Calculated properties

orthorhombic MgAu2 (space group Pnma)
functional: r2SCAN+rVV10
plasma frequency along a: 6.82 eV
plasma frequency along b: 7.30 eV
plasma frequency along c: 6.99 eV
highest plasma frequency of any direction: 7.30 eV